First-principles data

Within r2SCAN meta-GGA, Li$_{8}$SiO$_{6}$ (P6$_{3}$cm) is found to have a per-axis rms displacement of Li atoms from equilibrium at 298 K of 0.100 Å, a per-axis rms displacement of Si atoms from equilibrium at 298 K of 0.063 Å and a per-axis rms displacement of O atoms from equilibrium at 298 K of 0.078 Å.

Within r2SCAN meta-GGA, RhIn$_{7}$GeO$_{8}$ (F$\bar{4}$3m) is found to have a per-axis rms displacement of In atoms from equilibrium at 298 K of 0.082 Å, a per-axis rms displacement of Rh atoms from equilibrium at 298 K of 0.060 Å, a per-axis rms displacement of Ge atoms from equilibrium at 298 K of 0.066 Å and a per-axis rms displacement of O atoms from equilibrium at 298 K of 0.083 Å.

Within r2SCAN+rVV10, Ge$_{2}$P$_{2}$S$_{6}$ (Pc) is found to have a per-axis rms displacement of Ge atoms from equilibrium at 298 K of 0.140 Å, a per-axis rms displacement of P atoms from equilibrium at 298 K of 0.114 Å and a per-axis rms displacement of S atoms from equilibrium at 298 K of 0.138 Å.

Within r2SCAN meta-GGA, Pb$_{4}$NaCs$_{3}$ (Cmcm) is found to have a per-axis rms displacement of Cs atoms from equilibrium at 298 K of 0.211 Å, a per-axis rms displacement of Na atoms from equilibrium at 298 K of 0.205 Å and a per-axis rms displacement of Pb atoms from equilibrium at 298 K of 0.186 Å.

BaAlSiH (P3m1) was studied in r2SCAN meta-GGA, where its per-axis rms displacement of Ba atoms from equilibrium at 298 K equals 0.093 Å, its per-axis rms displacement of Al atoms from equilibrium at 298 K equals 0.088 Å, its per-axis rms displacement of Si atoms from equilibrium at 298 K equals 0.092 Å and its per-axis rms displacement of H atoms from equilibrium at 298 K equals 0.149 Å.

Ti$_{4}$ON$_{3}$ (Pm$\bar{3}$m) was studied in r2SCAN meta-GGA, where its per-axis rms displacement of Ti atoms from equilibrium at 298 K equals 0.065 Å, its per-axis rms displacement of O atoms from equilibrium at 298 K equals 0.067 Å and its per-axis rms displacement of N atoms from equilibrium at 298 K equals 0.059 Å.

Sr4PtO6 (R-3c) was studied in r2SCAN meta-GGA, where its per-axis rms displacement of Sr atoms from equilibrium at 298 K equals 0.080 Å, its per-axis rms displacement of Pt atoms from equilibrium at 298 K equals 0.057 Å and its per-axis rms displacement of O atoms from equilibrium at 298 K equals 0.085 Å.

Within r2SCAN meta-GGA, MnLa$_{2}$BaS$_{5}$ (I4/mcm) is found to have a per-axis rms displacement of Ba atoms from equilibrium at 298 K of 0.116 Å, a per-axis rms displacement of La atoms from equilibrium at 298 K of 0.089 Å, a per-axis rms displacement of Mn atoms from equilibrium at 298 K of 0.095 Å and a per-axis rms displacement of S atoms from equilibrium at 298 K of 0.108 Å.

Within r2SCAN+rVV10, BeCd$_{3}$Te$_{4}$ (P$\bar{4}$3m) is found to have a per-axis rms displacement of Cd atoms from equilibrium at 298 K of 0.142 Å, a per-axis rms displacement of Be atoms from equilibrium at 298 K of 0.129 Å and a per-axis rms displacement of Te atoms from equilibrium at 298 K of 0.120 Å.

IrFe$_{7}$ (Im$\bar{3}$m) was studied in r2SCAN meta-GGA, where its per-axis rms displacement of Fe atoms from equilibrium at 298 K equals 0.067 Å and its per-axis rms displacement of Ir atoms from equilibrium at 298 K equals 0.056 Å.

Within r2SCAN meta-GGA, L21 InZrCu$_{2}$ is found to have a per-axis rms displacement of Cu atoms from equilibrium at 298 K of 0.100 Å, a per-axis rms displacement of Zr atoms from equilibrium at 298 K of 0.075 Å and a per-axis rms displacement of In atoms from equilibrium at 298 K of 0.077 Å.

Within r2SCAN meta-GGA, Ni$_{20}$Sc$_{3}$B$_{6}$ (Fm$\bar{3}$m) is found to have a per-axis rms displacement of Sc atoms from equilibrium at 298 K of 0.069 Å, a per-axis rms displacement of Ni atoms from equilibrium at 298 K of 0.066 Å and a per-axis rms displacement of B atoms from equilibrium at 298 K of 0.074 Å.

Sc$_{2}$SiS (R$\bar{3}$m) was studied in r2SCAN meta-GGA, where its per-axis rms displacement of Sc atoms from equilibrium at 298 K equals 0.080 Å, its per-axis rms displacement of Si atoms from equilibrium at 298 K equals 0.079 Å and its per-axis rms displacement of S atoms from equilibrium at 298 K equals 0.076 Å.

Within r2SCAN meta-GGA, VMo3 (Fm-3m) is found to have a per-axis rms displacement of V atoms from equilibrium at 298 K of 0.059 Å and a per-axis rms displacement of Mo atoms from equilibrium at 298 K of 0.054 Å.

Within r2SCAN+rVV10, Tl$_{6}$SI$_{4}$ (P4/mnc) is found to have a per-axis rms displacement of Tl atoms from equilibrium at 298 K of 0.179 Å, a per-axis rms displacement of S atoms from equilibrium at 298 K of 0.142 Å and a per-axis rms displacement of I atoms from equilibrium at 298 K of 0.180 Å.

Mo$_{2}$Nd$_{2}$O$_{7}$ (I4$_{1}$/a) was studied in r2SCAN+U, where its per-axis rms displacement of Nd atoms from equilibrium at 298 K equals 0.082 Å, its per-axis rms displacement of Mo atoms from equilibrium at 298 K equals 0.055 Å and its per-axis rms displacement of O atoms from equilibrium at 298 K equals 0.077 Å.

ZnHf$_{2}$ (I4/mmm) was studied in r2SCAN meta-GGA, where its per-axis rms displacement of Hf atoms from equilibrium at 298 K equals 0.073 Å and its per-axis rms displacement of Zn atoms from equilibrium at 298 K equals 0.096 Å.

Within r2SCAN meta-GGA, γ-MoC (P$\bar{6}$m2) is found to have a per-axis rms displacement of Mo atoms from equilibrium at 298 K of 0.038 Å and a per-axis rms displacement of C atoms from equilibrium at 298 K of 0.056 Å.

ScCu2 (I4/mmm) was studied in r2SCAN meta-GGA, where its per-axis rms displacement of Sc atoms from equilibrium at 298 K equals 0.081 Å and its per-axis rms displacement of Cu atoms from equilibrium at 298 K equals 0.102 Å.

β-BaB$_{4}$O$_{7}$ was studied in r2SCAN meta-GGA, where its per-axis rms displacement of Ba atoms from equilibrium at 298 K equals 0.070 Å, its per-axis rms displacement of B atoms from equilibrium at 298 K equals 0.059 Å and its per-axis rms displacement of O atoms from equilibrium at 298 K equals 0.064 Å.

Ta$_{4}$K$_{2}$O$_{11}$ (R$\bar{3}$c) was studied in r2SCAN meta-GGA, where its per-axis rms displacement of K atoms from equilibrium at 298 K equals 0.098 Å, its per-axis rms displacement of Ta atoms from equilibrium at 298 K equals 0.067 Å and its per-axis rms displacement of O atoms from equilibrium at 298 K equals 0.082 Å.

Cu2O3 (R-3c) was studied in r2SCAN meta-GGA, where its per-axis rms displacement of Cu atoms from equilibrium at 298 K equals 0.057 Å and its per-axis rms displacement of O atoms from equilibrium at 298 K equals 0.069 Å.

Cu3AsS4 (I-42m) was studied in r2SCAN meta-GGA, where its per-axis rms displacement of Cu atoms from equilibrium at 298 K equals 0.119 Å, its per-axis rms displacement of As atoms from equilibrium at 298 K equals 0.083 Å and its per-axis rms displacement of S atoms from equilibrium at 298 K equals 0.094 Å.

Within r2SCAN+U, Zn$_{2}$MnP$_{2}$O$_{8}$ (P2$_{1}$/c) is found to have a per-axis rms displacement of Zn atoms from equilibrium at 298 K of 0.101 Å, a per-axis rms displacement of Mn atoms from equilibrium at 298 K of 0.092 Å, a per-axis rms displacement of P atoms from equilibrium at 298 K of 0.081 Å and a per-axis rms displacement of O atoms from equilibrium at 298 K of 0.107 Å.